Calculated properties

At the r²SCAN level, Bi2 Cs3 O12 V3 (space group R-3c) shows a volume of the unit cell (hexagonal axes, 120 atoms) of 2512 Å³.

At the LDA level, beta1-trinickel silicide shows a volume of the unit cell of 40.26 Å³ and a number of formula units Z of 1.

At the PET-OMat-S (machine-learned potential) level, MoIr3 (space group P63/mmc) shows a volume of the unit cell of 116.8 Å³ and a number of atoms in the cell of 8.

According to LDA, CsRb2Br3 (space group P-3m1) has a volume of the unit cell of 233.9 Å³ and a number of atoms in the cell of 6.